Computed values

* Bi1 In2 O8 Sb1 in Cmmm: r²SCAN dω_max/dP 6.7 cm-1/GPa, mode gamma of the highest-energy phonon 1.50, minimum mode Grüneisen parameter for frequencies at or above 50 cm-1 -8.4, bulk modulus 166 GPa
* spinel MgRh₂O₄ in Fd3̄m: r²SCAN dω_max/dP 4.8 cm-1/GPa, mode gamma of the highest-energy phonon 1.46, minimum mode Grüneisen parameter for frequencies at or above 50 cm-1 -0.15, bulk modulus 188 GPa
* Cl1 Er1 H1 in R3̄m: r2SCAN+rVV10 dω_max/dP 8.6 cm-1/GPa, mode gamma of the highest-energy phonon 0.24, minimum mode Grüneisen parameter for frequencies at or above 50 cm-1 0.23, bulk modulus 33 GPa
* tantalum pentoxide (Ta₂O₅) in Pmmn: r²SCAN dω_max/dP 7.3 cm-1/GPa, mode gamma of the highest-energy phonon 1.55, bulk modulus 214 GPa